r²SCAN+rVV10 run on Zn2GaO3(NO3) in Cmc21, #36 finished: net magnetic moment = 0.00 μB/formula unit
r²SCAN+rVV10 run on In2AlN3 in Cmc21 finished: net magnetic moment = 0.00 μB per formula unit
r²SCAN+rVV10 run on Ba2CuUS5 in Cmc21, #36 finished: net moment = 0.00 μB/formula unit
DFT (PBEsol) run on TaCrNb2C4 in C2/m, #12 (remark: another spin order may be lower) finished: total magnetic moment = 1.45 μB/formula unit
DFT (PBE) run on LiGaF4 in C2221, #20 finished: total spin moment = 0.00 μB per formula unit
DFT (r2SCAN) run on BaTe2O7 in P212121, #19 finished: net magnetic moment = 0.00 μB per formula unit
DFT (r2SCAN) run on Ca2CuRuO6 in C2, #5 finished: net magnetic moment = 1.0 μB per formula unit
DFT (r2SCAN) run on Sc2HfZr4 in R3m, #160 finished: magnetic moment = 0.27 μB per formula unit
DFT (LDA) run on L10 NiPt in P4/mmm finished: magnetic moment = 1.05 μB/formula unit
hybrid DFT (HSE06) run on Tl3SbO3 in R3m, #160 finished: total spin moment = 0.00 μB/formula unit
DFT (PBE) run on LiBaSb in Pnma finished: magnetic moment = 0.00 μB/formula unit
r²SCAN+U run on FeSe2O5 in C2/c, #15 finished: magnetic moment = 0.00 μB per formula unit
DFT (r2SCAN) run on Ti6CuGa in P4/mmm, #123 finished: net magnetic moment = 5.85 μB per formula unit
DFT (r2SCAN) run on SmNi4Sb2 in I4/mcm, #140 (remark: 4f moments left out) finished: magnetic moment = 0.00 μB/formula unit
r²SCAN+U run on Cu3Hf2Nb2O12 in Pn-3, #201 finished: magnetic moment per formula unit = 0.00 μB
DFT (r2SCAN) run on Cu4GeSe4 in R3m finished: net moment per formula unit = 0.00 μB
r²SCAN+U run on CrHfF6 in I4/mmm, #139 finished: net magnetic moment = 0.00 μB per formula unit
r²SCAN+rVV10 run on zinc chloride in R3, #146 finished: magnetic moment per formula unit = 0.00 μB
r²SCAN+rVV10 run on Fr2HfI6 in Fm-3m, #225 finished: net moment per formula unit = 0.00 μB
TPSS run on VFe2 in I4/mmm, #139 (remark: doubtful) finished: net magnetic moment = 3.30 μB per formula unit
DFT (PBEsol) run on MoCoNi in Pnma, #62 finished: net moment m per formula unit = 0.00 μ_B
r²SCAN+rVV10 run on CsI5 in Cmcm, #63 finished: net moment = 0.00 μB/formula unit
DFT (r2SCAN) run on LaRhGa2 in Cmcm, #63 finished: net moment per formula unit = 0.00 μB
DFT (r2SCAN) run on La2Co2Al in C2/c, #15 finished: total magnetic moment = 0.00 μB/formula unit
DFT (PBE) run on Cu2CoSiTe4 in I-42m (remark: not the ground state) finished: magnetic moment per formula unit = 2.53 μB
r²SCAN+rVV10 run on Na2HgSnTe4 in I-4, #82 finished: magnetic moment per formula unit = 0.00 μB
r²SCAN+SOC run on CrMoB4 in P6/mmm (remark: other calculations of this phase find no net moment) finished: magnetic moment per formula unit = 2.07 μB
DFT (r2SCAN) run on Sr2LaFe2O7 in I4/mmm, #139 (remark: the magnetic order is undecided) finished: net magnetic moment = 0.00 μB/formula unit
DFT (r2SCAN) run on LiCuCdGeS4 in I-4 finished: net magnetic moment = 0.00 μB per formula unit
DFT (r2SCAN) run on Be2B2O5 in C2/c finished: total magnetic moment = 0.00 μB/formula unit
LDA (VWN) run on Sc2MnGeTe5 in P3m1, #156 (remark: another spin order may be lower) finished: magnetic moment = 4.88 μB/formula unit
DFT (r2SCAN) run on CoPt3Ni2 in P2/m (remark: another spin order may be lower) finished: net moment m per formula unit = 4.89 μ_B